formula  space group  theory  magnetic moment [μB per formula unit]
NbRhCoGa  F-43m  GGA-PBEsol  1.90
VMoSe<sub>4</sub>  P-6m2  rev-vdW-DF2  0.86